Calculated properties

1. YTi2S4I [P4/mmm], -3% biaxial strain in the (001) plane: LAK density of states within about 0.2 eV of the Fermi level 0.699 states/eV per atom
2. Y3Si [R-3m]: vdW-DF density of states within about 0.2 eV of the Fermi level 1.719 states/eV per atom, mean Fermi velocity 1.985 10⁵ m/s
3. Mo₂CrRhN [P4/mmm]: TPSS density of states within about 0.2 eV of the Fermi level 0.808 states/eV per atom, spin polarisation near the Fermi level -7.50 %, largest spin moment on one atom 1.566 μB
4. Nb₆V [R3̄], (0001)-plane biaxial strain: -0.75%: r²SCAN density of states within about 0.2 eV of the Fermi level 1.442 states/eV per atom, energy relative to the unstrained cell 1.116 meV/atom, mean in-plane stress, positive in tension -1.218 GPa
5. Mn₂CoAl(110) slab [P4mm], 4.0 Å thick film: PBEsol+SOC density of states within about 0.2 eV of the Fermi level 0.973 states/eV per atom, largest spin moment on one atom 3.469 μB, largest orbital moment on one atom, in size 0.061 μB
6. RuIr [P3̄m1], (0001)-plane biaxial strain: -3%: vdW-DF (remark: doubtful: the average over energy may be far from the value at the Fermi level itself, and can even change the other way) density of states within about 0.2 eV of the Fermi level 0.984 states/eV per atom
7. Sc₂O [P3̄m1]: HSE06 density of states within about 0.2 eV of the Fermi level 0.621 states/eV per atom, mean Fermi velocity 3.962 10⁵ m/s
8. LaPdAs [I4₁md]: HISS density of states within about 0.2 eV of the Fermi level 0.219 states/eV per atom
9. CaVB4 [P6/mmm], (11-20) surface, 4.5 Å film: PBEsol density of states within about 0.2 eV of the Fermi level 0.486 states/eV per atom
10. Ca₂Sn₄BiSb₃ [Pm], at 8 GPa: MGGAC (remark: doubtful) density of states within about 0.2 eV of the Fermi level 0.335 states/eV per atom
11. Sc₄IrCu₂Zn(101̄0) slab [R3̄m], 5.3 Å thick film: N12 density of states within about 0.2 eV of the Fermi level 0.959 states/eV per atom
12. Cu₃Si [P6₃/mmc]: MS-B86bl density of states within about 0.2 eV of the Fermi level 0.256 states/eV per atom, energy relative to the I4/mmm structure -9.53 meV/atom
13. Pd₅CuGa₆(010) slab [Cmmm], 13.0 Å thick film: HSE06 density of states within about 0.2 eV of the Fermi level 0.266 states/eV per atom
14. Na₂TiNi₂S₄(010) slab [C2/m], 5.2 Å thick film: PBEsol density of states within about 0.2 eV of the Fermi level 0.617 states/eV per atom, spin polarisation near the Fermi level -28.88 %, largest spin moment on one atom 0.696 μB
15. Hf2Al2C3 [C2/m], on the lattice of Hf2V2C3: PBEsol density of states within about 0.2 eV of the Fermi level 0.271 states/eV per atom
16. PtLiAgSb [F4̄3m]: LDA density of states within about 0.2 eV of the Fermi level 0.290 states/eV per atom, mean Fermi velocity 8.370 10⁵ m/s